{"compound": "Y24Cu7MoO48", "space_group": "P1", "method": "r2SCAN+U", "shear modulus of elasticity [GPa]": 68, "elastic modulus [GPa]": 177}
{"compound": "Ga2O3", "space_group": "R3m, no. 160", "method": "r2SCAN meta-GGA", "shear modulus of elasticity [GPa]": 82.0, "elastic modulus [GPa]": 218, "Poisson ratio (ν)": 0.33, "crystallographic density Dx [g/cm3]": 6.11, "modulus of hydrostatic compression [GPa]": 213, "universal anisotropy index A^U": 0.97, "experimental value": "Ga2O3 (α (corundum), R-3c): density = 6.4762 g/cm³ (297 K, X-ray density); Ga2O3 (β, C2/m): shear modulus = 88 GPa (298 K, Voigt average of measured single-crystal stiffnesses), Young's modulus = 228 GPa (Voigt average from measured single-crystal stiffnesses), Poisson's ratio = 0.295 (298 K, Voigt average of measured single-crystal stiffnesses), bulk modulus = 185 GPa (single crystal)"}
{"compound": "Fm-3m Pt(100) on P4/nmm ThOTe(001)", "method": "r2SCAN+rVV10", "shortest nearest-neighbour distance across the interface [Å]": 2.48, "interface dipole Δ [eV]": 0.953}
{"compound": "FrSb2S4", "space_group": "P-1, no. 2", "system": "121Sb Mössbauer spectrum", "method": "r2SCAN+rVV10", "average isomer shift relative to InSb [mm/s]": -4.70}